Computed values

PBEsol run on La2GaGe3 (C2) finished: unit cell volume (Z = 2) = 274.9 Å³
PBEsol run on Sr2InTaO6 (Fm-3m) finished: unit cell volume = 541.2 Å³, number of formula units Z = 4
r²SCAN run on CaGeN (P4/nmm) finished: unit cell volume = 95.16 Å³, number of atoms in the cell = 6
HSE06 run on LiLu2NbO6 (R3) finished: unit cell volume (hexagonal axes, 30 atoms) = 385.5 Å³
PET-MAD-S 1.6 (machine-learned potential) run on VSiC2 (P3m1) finished: unit cell volume (8 atoms) = 87.05 Å³, volume per atom = 10.88 Å³
r²SCAN+rVV10 run on RhI3 (R-3) finished: unit cell volume (hexagonal axes) = 779.3 Å³, number of formula units Z = 6, volume per atom = 32.47 Å³
PBE run on Ta2O5 (Cmmm) finished: unit cell volume (14 atoms) = 197.8 Å³
PBE+U run on GdNi2Si3 (I4/mmm) finished: unit cell volume = 371.0 Å³, number of formula units Z = 4
PET-OMat-S (machine-learned potential) run on Ag2CuSn (P3m1) finished: unit cell volume = 74.35 Å³, number of atoms in the cell = 4, volume per atom = 18.59 Å³
PBE run on Pb3Ti2SnO9 (Pm) finished: unit cell volume (15 atoms) = 219.3 Å³, volume per atom = 14.62 Å³
SevenNet-0+D3(BJ) (machine-learned potential) run on SrAcAlO4 (I4mm) finished: unit cell volume (Z = 2) = 182.7 Å³
HSE06 run on ZrVSb (I4/mmm) finished: unit cell volume (Z = 4) = 229.8 Å³, volume per atom = 19.15 Å³
PET-OMat-S (machine-learned potential) run on CdHgTe2 (P4/mmm) finished: unit cell volume = 115.7 Å³, number of formula units Z = 1
r²SCAN+rVV10 run on K2LaAcTe4 (P2/m) finished: unit cell volume (Z = 1) = 316.6 Å³
r²SCAN run on ScZr3C3N (P4/mmm) finished: unit cell volume (8 atoms) = 101.6 Å³, volume per atom = 12.70 Å³
revPBE run on ordered W0.6Mo0.4 (I4/mmm) finished: unit cell volume = 162.2 Å³, number of atoms in the cell = 10
MACE-MPA-0 (machine-learned potential) run on TiGaO3 (R-3) finished: unit cell volume (hexagonal axes) = 313.3 Å³, number of atoms in the cell = 30
r²SCAN+U run on Cs2MnZr3O8 (R3m) finished: unit cell volume (hexagonal axes, 42 atoms) = 787.9 Å³
PBE run on Cu5S2Se2Te (R3m) finished: unit cell volume (hexagonal axes) = 610.6 Å³, number of formula units Z = 3
LDA run on SnPb2Se3 (P-3m1) finished: unit cell volume = 159.5 Å³, number of atoms in the cell = 6, volume per atom = 26.59 Å³
rev-vdW-DF2 run on Ti3S5Se (R3) finished: unit cell volume (hexagonal axes) = 518.9 Å³, number of formula units Z = 3
EAM (force field) run on Mo6PtAl (Pm-3) finished: unit cell volume = 129.8 Å³, number of formula units Z = 1
r²SCAN+rVV10 run on Ta2Sn3Te10 (P-3m1) finished: unit cell volume = 460.9 Å³, number of formula units Z = 1
WC run on KScO2 (R-3m) finished: unit cell volume (hexagonal axes) = 161.7 Å³, number of atoms in the cell = 12, volume per atom = 13.48 Å³